Calculated properties

K3O7ScSi2 (P6_3/mmc)
functional: r²SCAN
E above hull: 0.0 meV atom⁻¹
E_coh: 5.67 eV per atom
crystallographic density Dx: 2.93 g/cm³

Fe7O15Ti3 (Cc)
functional: r2SCAN+U
E above hull: 30 meV atom⁻¹
crystallographic density Dx: 4.95 g/cm³

Zr3WN6 (Cmc21)
functional: r²SCAN
E above hull: 0.0 meV atom⁻¹
E_coh: 6.80 eV per atom
crystallographic density Dx: 7.20 g/cm³
formation energy with SOC: -1.414 eV per atom

vesignieite BaCu3H2O10V2 (C2/m)
functional: r²SCAN
E above hull: 0.0 meV atom⁻¹
E_coh: 4.98 eV per atom
crystallographic density Dx: 4.69 g/cm³
experiment: BaCu3H2O10V2 (vesignieite): density 4.604 g/cm³ (single crystal, observed specific gravity)